Computed values

K2Cu2TiSe4 in C222 by hybrid DFT (HSE06) => conventional cell volume (Z = 2) 450.4 Å³
tetragonal Ca2AsH in No. 123 by DFT (PBEsol) => conventional cell volume (Z = 1) 84.87 Å³
tetragonal YSbO4 in No. 141 by DFT (PBEsol) => conventional cell volume (Z = 4) 350.1 Å³
trigonal ordered PbGe0.5Si2.5 in No. 156 by PET-OMat-S (machine-learned potential) => conventional cell volume (8 atoms) 205.1 Å³
rhombohedral AgCo in No. 166 by MACE-MPA-0 (machine-learned potential) => conventional cell volume (hexagonal axes) 87.85 Å³, number of atoms in the cell 6
trigonal Hg3Te2S in No. 164 by DFT (PBEsol) => conventional cell volume 149.1 Å³, number of formula units Z 1, volume per atom 24.86 Å³
monoclinic Zr3Hf2Se7Te3 in No. 8 by rVV10 => conventional cell volume 830.8 Å³, number of formula units Z 2
rhombohedral NiCoMn2As2 in No. 160 by DFT (r2SCAN) => conventional cell volume (hexagonal axes) 259.7 Å³, number of formula units Z 3, volume per atom 14.43 Å³
tetragonal CuPd3Hf2 in No. 99 by DFT (r2SCAN) => conventional cell volume (6 atoms) 98.28 Å³
tetragonal MnKAs in No. 129 by DFT (r2SCAN) => conventional cell volume 148.4 Å³, number of atoms in the cell 6
orthorhombic Al2Mo3Ti3 in No. 25 by MACE-MPA-0 (machine-learned potential) => conventional cell volume (Z = 1) 125.5 Å³, volume per atom 15.68 Å³
tetragonal TiMgS3 in No. 99 by r2SCAN+D3(BJ) => conventional cell volume (5 atoms) 122.2 Å³, volume per atom 24.45 Å³
orthorhombic ordered Ga0.5Al0.5P0.75Sb0.25 in No. 35 by DFT (LDA) => conventional cell volume 349.0 Å³, number of atoms in the cell 16
rhombohedral ordered In1.5Ga0.5O3 in No. 146 by DFT (PBEsol) => conventional cell volume (hexagonal axes) 357.9 Å³, number of atoms in the cell 30, volume per atom 11.93 Å³
orthorhombic VHfP in No. 62 by DFT (r2SCAN) => conventional cell volume (Z = 4) 178.2 Å³
trigonal V2S3Se in No. 156 by PBE+D3(BJ) => conventional cell volume 202.8 Å³, number of formula units Z 2, volume per atom 16.90 Å³
cubic Lu2CaO4 in No. 227 by DFT (r2SCAN) => conventional cell volume 837.2 Å³, number of formula units Z 8, volume per atom 14.95 Å³
Ag7Pt in Fm-3m by DFT (r2SCAN) => conventional cell volume 540.7 Å³, number of atoms in the cell 32, volume per atom 16.90 Å³
CaLuCo2Ge2 in C2/m by N12 => conventional cell volume 208.1 Å³, number of atoms in the cell 12
orthorhombic CoCaSi in No. 62 by DFT (r2SCAN) => conventional cell volume 196.8 Å³, number of atoms in the cell 12
trigonal Co3Si2 in No. 164 by DFT (PBEsol) => conventional cell volume 56.12 Å³, number of formula units Z 1
orthorhombic InPdSr in No. 62 by r2SCAN+rVV10 => conventional cell volume (12 atoms) 293.3 Å³
monoclinic ordered W0.5Mo0.5Se0.25Te1.75 in No. 6 by PBE+D3(BJ) => conventional cell volume (12 atoms) 289.1 Å³
NiAs-type BaO by DFT (r2SCAN) => conventional cell volume 82.16 Å³, number of formula units Z 2